Computed values

In8Ir4Sr [I4/mmm, no. 139] was studied in r2SCAN meta-GGA, where its 450 nm reflectance equals 35 %, its 550 nm reflectance equals 45 %, its 633 nm reflectance equals 52 % and its 650 nm reflectance equals 55 %. Within r2SCAN meta-GGA, Au2Mg2YZn2 [R-3m, no. 166] is found to have a 450 nm reflectance of 46 %, a 550 nm reflectance of 49 %, a 633 nm reflectance of 74 % and a 650 nm reflectance of 75 %. La2AuZn [Pmma] was studied in r2SCAN meta-GGA, where its 450 nm reflectance equals 57 %, its 550 nm reflectance equals 65 %, its 633 nm reflectance equals 59 % and its 650 nm reflectance equals 58 %. InNZr3 [R-3c, no. 167] was studied in r2SCAN meta-GGA, where its 450 nm reflectance equals 52 %, its 550 nm reflectance equals 51 %, its 633 nm reflectance equals 45 % and its 650 nm reflectance equals 46 %. Within r2SCAN meta-GGA, Al2BaMgZn4 [R-3m, no. 166] is found to have a 450 nm reflectance of 69 %, a 550 nm reflectance of 63 %, a 633 nm reflectance of 62 % and a 650 nm reflectance of 62 %. Within r2SCAN+rVV10, 1T'-TaTe2 is found to have a 450 nm reflectance of 36 %, a 550 nm reflectance of 39 %, a 633 nm reflectance of 42 % and a 650 nm reflectance of 41 %. Within r2SCAN+rVV10, Ba2PdS3 [Immm, no. 71] is found to have a 450 nm reflectance of 21 %, a 550 nm reflectance of 21 %, a 633 nm reflectance of 18 % and a 650 nm reflectance of 18 %. B5La2Os2Re [C2, no. 5] was studied in r2SCAN meta-GGA, where its 450 nm reflectance equals 44 %, its 550 nm reflectance equals 47 %, its 633 nm reflectance equals 47 % and its 650 nm reflectance equals 47 %. Within r2SCAN meta-GGA, GeRh6Zn5 [Cmmm, no. 65] is found to have a 450 nm reflectance of 50 %, a 550 nm reflectance of 51 %, a 633 nm reflectance of 48 % and a 650 nm reflectance of 48 %. DyPt2Si2 [I4/mmm, no. 139] was studied in r2SCAN meta-GGA, where its 450 nm reflectance equals 42 %, its 550 nm reflectance equals 50 %, its 633 nm reflectance equals 52 % and its 650 nm reflectance equals 54 %. Rh2Ru3V3 [Pmmm, no. 47] was studied in r2SCAN meta-GGA, where its 450 nm reflectance equals 69 %, its 550 nm reflectance equals 67 %, its 633 nm reflectance equals 66 % and its 650 nm reflectance equals 66 %. Within r2SCAN meta-GGA, Ag2Sn2Sr [I4/mmm, no. 139] is found to have a 450 nm reflectance of 46 %, a 550 nm reflectance of 62 %, a 633 nm reflectance of 76 % and a 650 nm reflectance of 77 %. Within r2SCAN meta-GGA, GeMg2Y [P4/mmm, no. 123] is found to have a 450 nm reflectance of 60 %, a 550 nm reflectance of 58 %, a 633 nm reflectance of 52 % and a 650 nm reflectance of 52 %. AuCa2Ge3Pt4 [P-4m2, no. 115] was studied in r2SCAN meta-GGA, where its 450 nm reflectance equals 44 %, its 550 nm reflectance equals 55 %, its 633 nm reflectance equals 62 % and its 650 nm reflectance equals 61 %. NiRhY2 [P21/m, no. 11] was studied in r2SCAN meta-GGA, where its 450 nm reflectance equals 55 %, its 550 nm reflectance equals 59 %, its 633 nm reflectance equals 60 % and its 650 nm reflectance equals 60 %. GaNi8Si2 [C2/m, no. 12] was studied in r2SCAN meta-GGA, where its 450 nm reflectance equals 48 %, its 550 nm reflectance equals 57 %, its 633 nm reflectance equals 61 % and its 650 nm reflectance equals 62 %.